Simulation summary

TiAuZn4 [P6/mmm] was studied in r2SCAN, where its average volume per atom equals 15.0 Å³/atom.
Sm2NiGeRu2O12 [P312] was studied in r²SCAN+rVV10, where its average volume per atom equals 12.1 Å³/atom.